Simulation summary

## FeVMoO₇ [Cc]
PBE results
unit cell volume: 1162 Å³
number of atoms in the cell: 40

## Zr₃Te [Pm3̄n]
PBEsol results
unit cell volume (Z = 2): 169.8 Å³

## SbAs₃ [C2/m]
r2SCAN+rVV10 results
unit cell volume (Z = 4): 407.7 Å³

## Y(OH)2F [P-1]
r2SCAN+rVV10 results
unit cell volume (Z = 2): 116.6 Å³

## MgZnO₂ [P4̄m2]
PBEsol results
unit cell volume: 47.39 Å³
number of atoms in the cell: 4

## LaBN₂ [R3̄c]
r²SCAN results
unit cell volume (hexagonal axes): 938.9 Å³
number of formula units Z: 18

## Cs₅V₂Se₆ [C2/m]
PBEsol results
unit cell volume (Z = 2): 1064 Å³
volume per atom: 40.94 Å³

## rhombohedral LaOF [R3̄m]
PBEsol+D3(BJ) results
unit cell volume (hexagonal axes): 276.9 Å³
number of formula units Z: 6

## LiMnPO4·6H2O [R3]
r2SCAN+U+rVV10 results
unit cell volume (hexagonal axes, Z = 3): 606.8 Å³

## CsAuS₃ [P2₁/m]
r2SCAN+rVV10 results
unit cell volume: 284.4 Å³
number of formula units Z: 2
volume per atom: 28.44 Å³

## GeSi₂N₄ [Pm]
MACE-MPA-0 (machine-learned potential) results
unit cell volume (14 atoms): 157.3 Å³
volume per atom: 11.23 Å³

## AgK₂Rb₂F₅ [C2/m]
PBEsol results
unit cell volume: 378.5 Å³
number of atoms in the cell: 20

## SrAu₂Al₂ [I4/mmm]
r²SCAN results
unit cell volume (10 atoms): 214.7 Å³

## Li₂CoO₃ [Fddd]
HSE06 results
unit cell volume: 753.6 Å³
number of formula units Z: 16

## USbS [P4/nmm]
SevenNet-l3i5 (machine-learned potential) results
unit cell volume (Z = 2): 139.6 Å³

## Tl₄CdHgSe₄ [P2/m]
N12 results
unit cell volume: 317.8 Å³
number of formula units Z: 1

## SbI3 [P-31m]
PBE+D3(BJ) results
unit cell volume (8 atoms): 324.1 Å³

## Au₂In₂SnSb [Pmm2]
PBEsol results
unit cell volume (12 atoms): 291.7 Å³
volume per atom: 24.31 Å³

## In2Ga3SbAs4 [R3m]
optB88-vdW results
unit cell volume (hexagonal axes): 817.7 Å³
number of formula units Z: 3
volume per atom: 27.26 Å³

## LaCu₂ [P6/mmm]
PET-OMat-S (machine-learned potential) results
unit cell volume (Z = 1): 62.12 Å³

## VCr₃Te₆ [R3̄]
PET-OMat-S (machine-learned potential) results
unit cell volume (hexagonal axes, 30 atoms): 745.3 Å³

## Ag4Si3 [I4mm]
PBEsol results
unit cell volume (Z = 2): 222.3 Å³

## Ba₂Pt₆GaSi [R3̄m]
r²SCAN results
unit cell volume (hexagonal axes): 640.8 Å³
number of formula units Z: 3

## CaLa2PtAl3Ge2 [Amm2]
r2SCAN+SOC results
unit cell volume: 395.1 Å³
number of formula units Z: 2